First-principles data

[r2SCAN] V2Ru (Cmcm): electric field gradient V_zz at Ru = 1.79 ×10²¹ V/m², Ru quadrupolar asymmetry parameter η_Q = 0.96, magnitude of e²qQ/h at the Ru site = 19.9 MHz, Ru NQR frequency ν_NQR (highest line) = 5.30 MHz
[r²SCAN+rVV10] Ba2PoF2 (I4/mmm): electric field gradient V_zz at Ba = 5.38 ×10²¹ V/m², Ba quadrupolar asymmetry parameter η_Q = 0.00, magnitude of e²qQ/h at the Ba site = 30.7 MHz, Ba NQR frequency ν_NQR (highest line) = 15.3 MHz, electric field gradient V_zz at Po = 6.88 ×10²¹ V/m², Po quadrupolar asymmetry parameter η_Q = 0.00
[r2SCAN] VCoNiRh (Pmmm): electric field gradient V_zz at V = 0.67 ×10²¹ V/m², V quadrupolar asymmetry parameter η_Q = 0.59, magnitude of e²qQ/h at the V site = 0.837 MHz, V NQR frequency ν_NQR (highest line) = 0.173 MHz, electric field gradient V_zz at Co = -2.38 ×10²¹ V/m², Co quadrupolar asymmetry parameter η_Q = 0.97
[r2SCAN] B7 Cr1 Sc3 (Cmcm): electric field gradient V_zz at Cr = 1.20 ×10²¹ V/m², Cr quadrupolar asymmetry parameter η_Q = 0.75, magnitude of e²qQ/h at the Cr site = 4.35 MHz, Cr NQR frequency ν_NQR (highest line) = 2.37 MHz
[r2SCAN] Y3MgIn2 (P4/mmm): electric field gradient V_zz at Mg = 1.15 ×10²¹ V/m², Mg quadrupolar asymmetry parameter η_Q = 0.00, magnitude of e²qQ/h at the Mg site = 5.55 MHz, Mg NQR frequency ν_NQR (highest line) = 1.67 MHz, electric field gradient V_zz at In = -4.93 ×10²¹ V/m², In quadrupolar asymmetry parameter η_Q = 0.00
[r2SCAN] CsLi6BiO6 (R-3m): electric field gradient V_zz at O = 9.31 ×10²¹ V/m², O quadrupolar asymmetry parameter η_Q = 0.05, magnitude of e²qQ/h at the O site = 5.76 MHz, O NQR frequency ν_NQR (highest line) = 1.73 MHz
[r2SCAN] Ge1 In1 Sr1 Zn2 (I4mm): electric field gradient V_zz at Ge = 3.75 ×10²¹ V/m², Ge quadrupolar asymmetry parameter η_Q = 0.00, magnitude of e²qQ/h at the Ge site = 17.8 MHz, Ge NQR frequency ν_NQR (highest line) = 2.97 MHz
[r2SCAN] Ge1 O6 Te2 (P21/c): electric field gradient V_zz at Ge = 1.66 ×10²¹ V/m², Ge quadrupolar asymmetry parameter η_Q = 0.56, magnitude of e²qQ/h at the Ge site = 7.89 MHz, Ge NQR frequency ν_NQR (highest line) = 1.28 MHz, electric field gradient V_zz at Te = -45.5 ×10²¹ V/m², Te quadrupolar asymmetry parameter η_Q = 0.15
[r2SCAN] Ge1 Ta6 W5 (Immm): electric field gradient V_zz at Ge = -1.67 ×10²¹ V/m², Ge quadrupolar asymmetry parameter η_Q = 0.84, magnitude of e²qQ/h at the Ge site = 7.93 MHz, Ge NQR frequency ν_NQR (highest line) = 1.24 MHz
[r²SCAN+rVV10] NH4C2HO4 (P21/c): electric field gradient V_zz at N = -0.47 ×10²¹ V/m², N quadrupolar asymmetry parameter η_Q = 0.89, magnitude of e²qQ/h at the N site = 0.233 MHz, N NQR frequency ν_NQR (highest line) = 0.227 MHz
[r2SCAN] Mn2FeAl3 (P4/mmm): electric field gradient V_zz at Mn = 5.18 ×10²¹ V/m², Mn quadrupolar asymmetry parameter η_Q = 0.00, magnitude of e²qQ/h at the Mn site = 41.3 MHz, Mn NQR frequency ν_NQR (highest line) = 12.4 MHz, electric field gradient V_zz at Fe = 2.74 ×10²¹ V/m², Fe quadrupolar asymmetry parameter η_Q = 0.00
[r²SCAN+rVV10] Zn(N3)2 (zinc azide) (P21/c): electric field gradient V_zz at Zn = 3.59 ×10²¹ V/m², Zn quadrupolar asymmetry parameter η_Q = 0.56, magnitude of e²qQ/h at the Zn site = 10.6 MHz, Zn NQR frequency ν_NQR (highest line) = 3.01 MHz
[r2SCAN] As1 Ba1 Mn2 N2 (P-1): electric field gradient V_zz at Ba = -12.6 ×10²¹ V/m², Ba quadrupolar asymmetry parameter η_Q = 0.82, magnitude of e²qQ/h at the Ba site = 72.2 MHz, Ba NQR frequency ν_NQR (highest line) = 39.9 MHz, electric field gradient V_zz at As = -6.61 ×10²¹ V/m², As quadrupolar asymmetry parameter η_Q = 0.68
[r2SCAN] Ca4 O20 Si4 Sn3 Ti1 (P-1): electric field gradient V_zz at Ti = -10.7 ×10²¹ V/m², Ti quadrupolar asymmetry parameter η_Q = 0.20, magnitude of e²qQ/h at the Ti site = 64.1 MHz, Ti NQR frequency ν_NQR (highest line) = 13.7 MHz
[r2SCAN] Ag2 Ca1 Sr3 (C2/m): electric field gradient V_zz at Ca = 1.36 ×10²¹ V/m², Ca quadrupolar asymmetry parameter η_Q = 0.10, magnitude of e²qQ/h at the Ca site = 1.34 MHz, Ca NQR frequency ν_NQR (highest line) = 0.287 MHz
[r2SCAN] Ca3 Pd4 (R-3): electric field gradient V_zz at Ca = -1.28 ×10²¹ V/m², Ca quadrupolar asymmetry parameter η_Q = 0.56, magnitude of e²qQ/h at the Ca site = 1.26 MHz, Ca NQR frequency ν_NQR (highest line) = 0.261 MHz